Calculated properties

[r2SCAN meta-GGA] Ti2TaGe2 (space group P4/mbm): density of states at the Fermi energy including spin-orbit interaction = 0.44 per eV per atom
[rMS-RPBEl] tetragonal Al3 Pd1 Rh2 (space group P4/mmm) (remark: doubtful: it includes the strain energy of another functional's geometry): ΔEf = -1.08 eV per atom
[linear response in r2SCAN] tetragonal N5 Sc4 Ti1 (space group I4/m): electron-phonon coupling constant λ = 0.34
[r2SCAN+U] rhombohedral Cu2 Fe3 O8 Pd1 (space group R-3m): elastic modulus c11 = 258 GPa, elastic modulus c12 = 134 GPa, elastic modulus c13 = 124 GPa, elastic modulus c33 = 277 GPa, elastic modulus c44 = 51.0 GPa, elastic modulus c14 = 8.4 GPa
[r2SCAN meta-GGA] trigonal ordered AgIn0.5Ga0.5O2 (space group P-3m1), (11-20) surface plane, top layer Ag2InGaO4, then Ag2InGaO4: surface energy per unit area = 0.79 J/m2
[HSE06 hybrid DFT] tetragonal As1 O8 Sc2 V1 (space group I-4m2), (101) surface plane, top layer Sc, then 2 O, O and OAs, from the bulk band edges: valence band maximum below the vacuum level = 7.78 eV
[r2SCAN+rVV10] monoclinic Br8 Ce1 Na2 Sr1 (space group P2/m): magnitude of e²qQ/h at the Sr site = 59.4 MHz, highest ν_NQR(Sr) = 9.74 MHz
[GAM] SrPb2V2O8 (space group R-3m): calculated band-gap energy = 3.21 eV
[r2SCAN+rVV10] monoclinic Co1 Ir1 Te4 (space group P2/m), Mössbauer hyperfine parameters of 193Ir: isomer shift (IS) at the Ir site relative to Ir metal = -0.37 mm/s
[r2SCAN+rVV10 with HSE06 band edges] triclinic Nb2Se9(001)/cubic ZnFe2O4(100) heterojunction: VBM of Nb2Se9 relative to ZnFe2O4 = 1.65 eV, CBM of Nb2Se9 relative to ZnFe2O4 = 0.25 eV
[r2SCAN+U and HSE06] tetragonal Ga1 Mn1 O6 Ta1 (space group P4_2nm): static k value = 24.2
[r2SCAN meta-GGA] Li3BO3 (space group P21/c): vibrational contribution to the free energy at 50 K = 97 meV per atom, vibrational contribution to the free energy at 100 K = 96 meV per atom, vibrational contribution to the free energy at 200 K = 92 meV per atom, vibrational contribution to the free energy at 298 K = 82 meV per atom, vibrational contribution to the free energy at 600 K = 20 meV per atom, vibrational contribution to the free energy at 1000 K = -112 meV per atom
[r2SCAN+U] triclinic Fe3 Mn1 Nb8 O24 (space group P1): net spin moment = 0.19 μB/atom
[r2SCAN+rVV10] tetragonal TiAl(110)/monoclinic Al2O3(100): minimum distance across the interface d_min = 2.22 angstrom, interface dipole = 1.27 eV
[SevenNet-0 (machine-learned potential)] ilmenite-type ZnTiO3 (space group R-3), Mg substituting for Ti, 1 in 8: ΔE_sub = 5.19 eV
[GGA-PBEsol] hexagonal Bi2 Ge3 O9 (space group P6_3/m), C_O defect (next to 1 Ge), substituted fraction x = 1/18: calculated energy gap between occupied and unoccupied states = 0.889 eV
[r2SCAN+U] trigonal Na1 Ni1 O8 S2 (space group P-3): largest magnetic moment from the spin density integrated over an atomic sphere = 1.40 μB
[r2SCAN meta-GGA] tetragonal Cu2 La1 Nb1 Ta1 (space group I-4m2): calculated band-gap energy = 0.00 eV
[HSE06 hybrid DFT] TiNiGa (space group I4mm) (remark: without LO-TO splitting): maximum zone-center phonon frequency (no LO-TO splitting) = 269 1/cm
[r2SCAN+rVV10] tetragonal BaMoO4(112)/cubic Si(100), lattice match 3: work per unit area to separate the interface into two free surfaces = 1.04 J/m2, minimum distance across the interface d_min = 1.73 angstrom, interface dipole = -1.83 eV
[PBEsol+DMFT at 600 K with a fixed double counting, paramagnetic] tetragonal Co1 Mn1 Sc1 Si2 (space group P4/nmm), double counting: fixed, bands: pbesol, kelvin: 600: paramagnetic DMFT band gap = 0.0 eV, local magnetic moment at long times in dynamical mean-field theory = 1.93 μB, equal-time local moment from DMFT = 2.61 μB
[r2SCAN+rVV10] monoclinic C11H11BrN2O2 (space group P2_1): electron mass parallel to the a-axis = 1.0 mₑ, conduction-band effective mass along b = 5.8 mₑ, effective electron mass along c* = 24 mₑ
[r2SCAN meta-GGA] orthorhombic ordered Hf0.5Zr0.25Ti0.25O2 (space group Cmm2), (001) plane strained biaxially by -1.2%: strain energy per atom = 4.181 meV per atom, avg. in-plane stress (+ = tension) = -4.684 GPa
[HSE06+SOC] Zr2InC MAX phase (space group P63/mmc), holes: Seebeck coefficient at room temperature and a carrier concentration of 1e+18 cm⁻³ = -1 μV K⁻¹, Seebeck coefficient at room temperature and a carrier concentration of 1e+19 cm⁻³ = -1 μV K⁻¹, Seebeck coefficient at room temperature and a carrier concentration of 1e+20 cm⁻³ = -1 μV K⁻¹, Seebeck coefficient at room temperature and a carrier concentration of 1e+21 cm⁻³ = 0 μV K⁻¹